{"compound": "PtSe2 (platinum selenide)", "space_group": "P21/c", "method": "r²SCAN+rVV10", "shortest distance from Pt to another atom [Å]": 2.433}